1. Fe₈MnTa₃ (#156): r2SCAN volume of the conventional unit cell 158.8 Å³, number of formula units Z 1, volume per atom 13.23 Å³
2. Cd₄SSe₃ (#25): r²SCAN+rVV10 volume of the conventional unit cell 220.1 Å³, number of formula units Z 1
3. PdSSe (#12): r2SCAN volume of the conventional unit cell (12 atoms) 246.6 Å³
4. SrCaPtAg (Amm2): r2SCAN volume of the conventional unit cell (Z = 2) 211.9 Å³